Simulation summary

* Lu2CuB4O10 (space group P21/c): r2SCAN+U E above hull 0.0 meV per atom, mass density 6.82 g/cm^3
* PuO2(IO3)2 (space group P2_1/c): r2SCAN+rVV10 E above hull 0.0 meV per atom, cohesive energy of the solid 3.90 eV/atom, mass density 6.06 g/cm^3, formation enthalpy with spin-orbit coupling -1.243 eV/atom
* CuHgPaTe3 (space group P21/m): r2SCAN+rVV10 E above hull 76 meV per atom, cohesive energy of the solid 3.72 eV/atom, mass density 7.53 g/cm^3, formation enthalpy with spin-orbit coupling -0.515 eV/atom
* CsPaBr4 (space group C2/m): r2SCAN+rVV10 E above hull 21 meV per atom, cohesive energy of the solid 4.08 eV/atom, mass density 5.04 g/cm^3, formation enthalpy with spin-orbit coupling -1.795 eV/atom
* MnV2Br6 (space group C2/m): r2SCAN+U+rVV10 E above hull 0.0 meV per atom, mass density 4.51 g/cm^3
* AcCoIrO6 (space group P312): r2SCAN+U E above hull 1 meV per atom, mass density 7.93 g/cm^3, formation enthalpy with spin-orbit coupling -1.822 eV/atom
* KFeCl3 (space group C2/m): r2SCAN+U+rVV10 E above hull 68 meV per atom, mass density 2.49 g/cm^3
* MgCd4Te5 (space group I-4m2): r2SCAN+rVV10 E above hull 1 meV per atom, cohesive energy of the solid 2.58 eV/atom, mass density 5.37 g/cm^3, formation enthalpy with spin-orbit coupling -0.610 eV/atom
* LaFeWO6 (space group Pc): r2SCAN+U E above hull 116 meV per atom, mass density 6.76 g/cm^3
* Sr2CaMoO6 (space group C2/m): DFT-r2SCAN E above hull 10 meV per atom, cohesive energy of the solid 5.76 eV/atom, mass density 4.89 g/cm^3
* Tl4Ag6S5 (space group P31m): r2SCAN+rVV10 E above hull 70 meV per atom, cohesive energy of the solid 3.10 eV/atom, mass density 7.35 g/cm^3, formation enthalpy with spin-orbit coupling -0.145 eV/atom
* Ag3CuS2 (space group P1): DFT-r2SCAN E above hull 32 meV per atom, cohesive energy of the solid 3.20 eV/atom, mass density 5.98 g/cm^3 [measured: Ag3CuS2 (jalpaite, I41/amd): density = 6.827 g/cm³ (calculated from X-ray cell)]